1. Au2GeS3 in Cmc2_1, #36: HSE06 hybrid DFT calculated least direct gap 2.04 eV, calculated band gap with spin-orbit coupling 1.54 eV, calculated least direct gap with spin-orbit coupling 1.94 eV
2. cubic barium calcium tungstate, holes: HSE06 with spin–orbit coupling highest power factor over relaxation time (300 K) 34 ×10¹⁰ W/(m K² s), highest power factor over relaxation time (600 K) 57 ×10¹⁰ W/(m K² s), highest power factor over relaxation time (900 K) 65 ×10¹⁰ W/(m K² s)
3. K2NaInSb2 in Cmce, #64: r²SCAN+rVV10 density 3.82 g/cm³, energy above competing phases -72 meV/atom, cohesive energy 2.49 eV/atom; vs experiment: K2NaInSb2 (phase not stated): density 3.784 g/cm³ (calculated from X-ray cell)
4. Ga8Te3Se5 in P3m1, #156: HSE06@PBE calculated band gap 1.1 eV
5. SrRu2P2 in I4/mmm: r2SCAN meta-GGA mean linear thermal expansion (100 K) 6.4 ppm/K, mean linear thermal expansion (200 K) 8.7 ppm/K, mean linear thermal expansion (300 K) 9.5 ppm/K, mean linear thermal expansion (400 K) 9.8 ppm/K, mean linear thermal expansion (500 K) 10.0 ppm/K, mean linear thermal expansion (700 K) 10.2 ppm/K
6. RbBiCl14 in P1: HSE06 hybrid DFT calculated band gap 3.7 eV
7. interface of Ge with Zn0.75Cd0.25Se, coherently strained to (110)-oriented GaAs: HSE06 with spin–orbit coupling (remark: this method failed a lab check: barrier for electrons) electron barrier from the first layer into the second -0.133 eV
8. PdAuSn2 in P-3m1, #164: MACE-MPA-0 (machine-learned potential) formation energy -0.4 eV/atom
9. Ba3CuTi2O8 in C2/m, #12: r²SCAN+U net magnetic moment 0.1 μB/atom
10. GeSbS in Pnna, #52: r²SCAN+rVV10 energy above hull 15 meV/atom, cohesive energy 3.50 eV/atom, density 4.34 g/cm³, formation energy with spin-orbit coupling -0.183 eV/atom
11. film of MgPd (100) [Pm-3m] on TaN (100) [Fm-3m]: r²SCAN+rVV10 work of separation 2.44 J/m², shortest distance across 2.16 Å, contact potential 1.51 eV
12. CsLaTe2 in R-3m, #166: DFT (PBEsol) formation energy -1.5 eV/atom
13. RuIrF6 in P312, at 300 K: r2SCAN meta-GGA cubic forces at classical thermal displacements percent of harmonic 17, four phonon percent of heat carrying phonons scattering 12, tunnelling percent of conductivity 2
14. film of Ba3Nb2O8 (0001) [R-3m] on GaS (0001) [P6_3/mmc]: r²SCAN+rVV10 work of separation 0.260 J/m², shortest distance across 3.56 Å, interface dipole -0.409 eV
15. HfZr2Ni4Si4 in Immm, #71: r2SCAN meta-GGA colour CIELAB (L*) 75, colour CIELAB (a*) 1, colour CIELAB (b*) 2, colour CIELAB (C*) 2
16. Ca3Zn4In2(010) surface in C2/m, #12, top layer Ca3Zn4In2, then Ca3Zn4In2: r2SCAN meta-GGA work function 3.7 eV
17. Rb3H2I in P-3m1: r²SCAN+rVV10 electrons per atom (filled shells, Rb 4p) 6.0, band centre from the valence band top (filled shells, Rb 4p) -10.39 eV, electrons per atom (filled shells, H 1s) 1.6, band centre from the valence band top (filled shells, H 1s) -0.24 eV, electrons per atom (filled shells, I 5p) 5.7, band centre from the valence band top (filled shells, I 5p) -1.28 eV
18. orthorhombic Sr2VO4: r²SCAN+U density 4.67 g/cm³
19. chalcopyrite InAlAs2 in I-42d, #122, As 3d core level, reference: arsenic, in space group 166: r2SCAN meta-GGA binding energy from the valence band top 40.00 eV, binding energy shift -1.70 eV, initial state part of the shift -2.07 eV, screening part of the shift 0.37 eV
20. TlIn5S7 in P21/m, temperature: 900, bands: hse06, carriers: holes, doping: 19: strained cells' stresses (r²SCAN+rVV10) longitudinal modulus, as AMSET was given it 82 GPa
21. CsTl2InCl6 in R-3: r²SCAN+rVV10 volume 33 Å³/atom
22. Sc2Ga3N5 in Imm2: DFT (PBEsol) volume 12 Å³/atom
23. film of Cu3Ge (100) [Pmmn] on MgB2 (0001) [P6/mmm]: r²SCAN+rVV10 work of separation 3.30 J/m², shortest distance across 2.06 Å, contact potential -1.08 eV
24. film of Ti5Al2C3 (0001) [R-3m] on SnO (001) [P4/nmm]: r²SCAN+rVV10 (remark: this method failed a lab check: work of separation) work of separation 1.93 J/m²
25. Ca2Zn2Sn3 in Cmcm, #63: r2SCAN meta-GGA states at the Fermi level per eV per atom of its element (Ca 3d) 0.25, states at the Fermi level per eV per atom of its element (Zn 3d) 0.008, states at the Fermi level per eV per atom of its element (Sn 5s) 0.035, states at the Fermi level per eV per atom of its element (Sn 5p) 0.28
26. Mg3ZnZr4Rh4 in I4mm, #107: MACE-MPA-0 (machine-learned potential) transverse speed of sound in a polycrystal 2.545 km/s, elastic Debye temperature 323.4 K
27. BaMgTe2 in Cmcm, #63: DFT-LDA formation energy -1.3 eV/atom
28. 4M-yttrium fluoroselenide, Mg-on-Y substitution (Mg_Y), site 2e at 0.54 0.25 0.37, in the growth that favours it most: r²SCAN with HSE06 band edges (remark: further charges may be stable) formation energy with Fermi level at valence band top (charge 0) 1.47 eV, formation energy with Fermi level at valence band top (charge -1) 1.85 eV
29. Ca2Ni12P7(10-10) surface in P-6, #174, top layer Ni, then P and Ca: r2SCAN meta-GGA work function 3.6 eV
30. Sr2Pd5Ga4 in Fmmm, #69: r2SCAN meta-GGA interband ε2 (0.5 eV) 79, interband ε2 (0.75 eV) 69, interband ε2 (1 eV) 43, interband ε2 (1.25 eV) 24, interband ε2 (1.5 eV) 16, interband ε2 (2 eV) 12
31. Zr5S8 in R-3m: r2SCAN meta-GGA mean Bader charge (Zr) 1.99 e, mean Bader charge (S) -1.25 e
32. Sb4Te4SeS in P2/m: DFT-LDA shear modulus (Hill average) 24.94 GPa, Young's modulus (Hill average) 62.18 GPa, Poisson's ratio (Hill average) 0.247, longitudinal speed of sound in a polycrystal 3.419 km/s, transverse speed of sound in a polycrystal 1.982 km/s, elastic Debye temperature 213.2 K